DFT results

1. 2H delafossite cuprous aluminate, C(O) defect: HSE06 hybrid DFT (0/+) CTL above the VBM 0.33 eV, (0/+) CTL below the CBM 3.16 eV, (-/0) CTL above the VBM 1.71 eV, (-/0) CTL below the CBM 1.79 eV, (2-/-) CTL above the VBM 2.49 eV, (2-/-) CTL below the CBM 1.00 eV
2. MgIrSb in Pnma, orthorhombic: r2SCAN meta-GGA main component Vzz of the EFG tensor at Mg 1.11 ×10²¹ V/m², asymmetry parameter η of the Mg EFG tensor 0.23, modulus of the magnesium nuclear quadrupole coupling e²Qq/h 5.33 MHz, frequency of the uppermost Mg NQR line 1.58 MHz, main component Vzz of the EFG tensor at Sb 12.9 ×10²¹ V/m², asymmetry parameter η of the Sb EFG tensor 0.62
3. NiAg2Cu4 in R3m, rhombohedral: r2SCAN meta-GGA density of states within about 0.2 eV of the Fermi energy 0.394 states/eV per atom, near-EF spin polarization -23.86 %
4. Ba3Ag2Zn4 in C2/m, monoclinic: PET-OMAD-S (machine-learned potential) volume per atom 27.5 Å^3/atom
5. HfPt2Cu in P4/mmm, tetragonal: r2SCAN meta-GGA partial DOS of Hf 5d states at EF per eV and Hf atom 0.29, partial DOS of Pt 5d states at EF per eV and Pt atom 0.11, partial DOS of Cu 3d states at EF per eV and Cu atom 0.034
6. GaAlBP3 in P3m1, trigonal: DFT (PBEsol) volume per atom 17.3 Å^3/atom
7. Rh3V2O10 in P4_2/mnm, tetragonal: r2SCAN meta-GGA ρ_calc 6.25 g/cm^3, energy relative to the most stable decomposition products 36 meV/atom, cohesion energy 5.25 eV atom⁻¹, electronic DOS g(EF) 0.37 per eV per atom
8. LiNbOsGe in F-43m, cubic: r2SCAN meta-GGA n-type DOS effective mass 0.72 m₀, effective density of states at the conduction band edge at 300 K 1.5e+19 per cm³, E_CB2 − E_CB1 1.49 eV, valence-band hole effective mass 0.50 m₀, effective hole mass for density of states calculations 2.0 m₀, NV (300 K) 7.3e+19 per cm³
9. Ag2HgGeTe2S2 in Fmm2, orthorhombic: HSE06+SOC σcc/τ at zero doping and T = 300 K 0.00025 ×10¹⁸ per Ω m s, σcc/τ at zero doping and T = 600 K 0.049 ×10¹⁸ per Ω m s, σcc/τ at zero doping and T = 900 K 0.34 ×10¹⁸ per Ω m s
10. strontium molybdate(IV) (SrMoO3) in C2/m, monoclinic: r2SCAN+U shifted to the HSE06 gap a-axis refractive index at 589 nm 0.65, RI at 589 nm (along b) 2.60, refractive index at 589 nm normal to the ab plane 2.63
11. AgBi2Se3Cl in P2_1/m, monoclinic, N(Se) defect, Wyckoff 2e, fractional coordinates (0.05, 0.25, 0.15), defect formation energy minimized over allowed chemical potentials: r2SCAN+rVV10 with HSE06 band edges defect formation energy of the 0 charge state for EF at the valence band edge 3.58 eV, defect formation energy of the -1 charge state for EF at the valence band edge 3.58 eV
12. Ga6N3P2As in Pmm2, orthorhombic: DFT (PBEsol) density of states within about 0.4 eV of the Fermi energy 0.065 states/eV per atom
13. TiNiGe in Pnma, orthorhombic, (001) biaxial strain, ε = +1.5%: r2SCAN meta-GGA min. optical phonon freq. at Γ (imag. as negative) 105.2 cm⁻¹
14. Li3MnPtO6 in C2: r2SCAN meta-GGA number of electrons in occupied 3d states per Mn atom 4.8, occupied Mn 3d band centre relative to the VBM -3.24 eV, number of electrons in occupied 5d states per Pt atom 7.4, occupied Pt 5d band centre relative to the VBM -4.25 eV, number of electrons in occupied 2p states per O atom 5.0, occupied O 2p band centre relative to the VBM -3.06 eV
15. PtAg4 in I4/m, tetragonal: r2SCAN meta-GGA ρ_calc 12.39 g/cm^3, energy relative to the most stable decomposition products 19 meV/atom, cohesion energy 3.44 eV atom⁻¹, electronic DOS g(EF) 0.27 per eV per atom
16. CaIn2Te4 in Cccm, orthorhombic: r2SCAN and r2SCAN+rVV10 highest polar longitudinal optical phonon frequency 190 cm⁻¹
17. C4H8N2S4 in C2/m, monoclinic: DD-r2SCANH calculated band-gap energy 2.43 eV
18. BaIrPb in P4/nmm, tetragonal: SOGGA enthalpy of formation -0.16 eV atom⁻¹
19. Li2MgBr4 in Cmmm, orthorhombic, conduction electrons: r2SCAN+SOC maximum S²σ/τ at 900 K for abs(S) ≥ 100 μV/K 12 ×10¹⁰ W/(m K² s)
20. V5Se2S6 in C2/m, (110) surface: r2SCAN meta-GGA E_surf 0.44 J/m²
21. Ru2B3 in P6_3/mmc, hexagonal, mobile holes (h⁺): r2SCAN+SOC (remark: The undoped crystal's own electrons and holes change the coefficient by 10 μV/K or more up to 10²¹ per cm³ at 300 K, up to 10²¹ at 600 K and up to 10²¹ at 900 K, and the second set's often at heavier doping and lower temperature too. Those values hang on the overlap, and on giving electrons and holes the same relaxation time. r2SCAN can close a real gap) Seebeck coefficient at 600 K and a carrier concentration of 1e+21 cm⁻³ 4 μV/K
22. MgCdZnO3 in P-3m1: r2SCAN+D4 min. optical phonon freq. at Γ (imag. as negative) 61.02 cm⁻¹, ε∞ (isotropic average) 4.423, directionally averaged long-wavelength refractive index 2.103
23. SrCeN2 in R-3m, rhombohedral: r2SCAN meta-GGA distance between the nearest cerium and nitrogen atoms 2.44 angstrom, distance between the nearest strontium and nitrogen atoms 2.73 angstrom
24. I4/mmm Ba2HfS4 (001) on a R-3c Al2O3 (01-12) substrate: r2SCAN+rVV10 interface separation energy 1.08 J/m², shortest film–substrate distance 2.50 angstrom, interfacial dipole -1.21 eV
25. Rb3InS3 in C2/m, monoclinic: HSE06 hybrid DFT calculated band-gap energy 3.41 eV
26. Fe2O(PO4) in C2/c, monoclinic: r2SCAN+U one-dimensional rms displacement of Fe atoms at 0 K 0.042 angstrom, one-dimensional rms displacement of P atoms at 0 K 0.038 angstrom, one-dimensional rms displacement of O atoms at 0 K 0.058 angstrom
27. CaSn(CO3)2 in R-3: HSE06 hybrid DFT calculated direct band gap 4.82 eV, calculated Eg^SOC 4.74 eV, ρ_calc 3.47 g/cm^3, energy relative to the most stable decomposition products 79 meV/atom
28. Cu2HgSnTe4(111) slab in I-42m, tetragonal: r2SCAN+rVV10 E_surf 0.48 J/m²
29. YPd8In2 in C2/m: r2SCAN meta-GGA enthalpy of formation -0.59 eV atom⁻¹
30. gittinsite (CaZrSi2O7), Vac(Si) defect, in the growth limit that most favours this defect: r2SCAN with HSE06 band edges ΔHf (EF = E_VBM + Eg/2) 5.21 eV
31. Pt6InGe in P4/mmm: r2SCAN meta-GGA modulus of the germanium nuclear quadrupole coupling e²Qq/h 5.68 MHz, frequency of the uppermost Ge NQR line 0.946 MHz
32. Al2Si2O7 in C2/m, electrons: HSE06+SOC maximum power factor per unit relaxation time (PF/τ) at 300 K 2.7 ×10¹⁰ W/(m K² s), maximum power factor per unit relaxation time (PF/τ) at 600 K 7.5 ×10¹⁰ W/(m K² s), maximum power factor per unit relaxation time (PF/τ) at 900 K 14 ×10¹⁰ W/(m K² s)